First-principles data

r²SCAN and r²SCAN+rVV10 run on WTe2 (tungsten ditelluride) (P-6m2) finished: electronic permittivity = 13.5, ionic permittivity = 0.64, refractive index = 3.68, birefringence = 1.536, reflectance below the gap = 0.328, electronic polarisability = 15.4 Å³ per formula unit
hybrid DFT (HSE06) run on yttrium hafnate pyrochlore finished: electronic permittivity = 3.97, refractive index = 1.99, birefringence = 0.000, reflectance below the gap = 0.110, electronic polarisability = 17.0 Å³ per formula unit
DFT (r2SCAN) run on rhombohedral perovskite praseodymium aluminate finished: electronic permittivity = 4.30, ionic permittivity = 19.3, refractive index = 2.07, birefringence = 0.022, reflectance below the gap = 0.122, electronic polarisability = 6.72 Å³ per formula unit
PBEsol+U run on CoF6Sn (R-3) finished: electronic permittivity = 2.45, ionic permittivity = 3.22, refractive index = 1.57, birefringence = 0.013, reflectance below the gap = 0.049, electronic polarisability = 8.55 Å³ per formula unit